formula, space group, case, theory, E_f [eV per atom]
Ca3YRhO6, R-3c, -, r2SCAN meta-GGA, -2.83
tetragonal Pt2AuIn, P4/mmm, -, DFT-LDA, -0.34
monoclinic TaAsO, P21/c, -, DFT (PBEsol), -1.29
Cu4URuV6O24, P21/c, -, r2SCAN+U+rVV10, -1.93
cubic TiVCoAl, F-43m, -, MACE-MPA-0+D3(BJ) (machine-learned potential), -0.31
tetragonal LiZnAlAs2, P-4m2, -, HSEsol, -0.58
Y0.238La0.762OF, P4/nmm, chemically disordered alloy, r2SCAN meta-GGA, -4.15
orthorhombic Ba3FeO5, Fmmm, -, r2SCAN+U, -2.50
monoclinic Pu2Br2Cl3, C2/m, -, r2SCAN+U, -2.25
tetragonal CaMn4Al8, I4/mmm, -, r2SCAN meta-GGA, -0.29
tetragonal Sc2Ti2GeSi, P4mm, -, r2SCAN meta-GGA, -0.77
tetragonal Tl2CaCdF6, P4/mmm, -, r2SCAN meta-GGA, -2.75
orthorhombic Pb4Sn2Sb2O13, Imm2, -, r2SCAN meta-GGA, -1.61
ZrSnSe3, Pnma, -, HSE06+D3, -1.12
tetragonal MgMn2Ni9, P4/mmm, -, r2SCAN meta-GGA, -0.14
cubic ZrRuCoAl, F-43m, -, r2SCAN meta-GGA, -0.64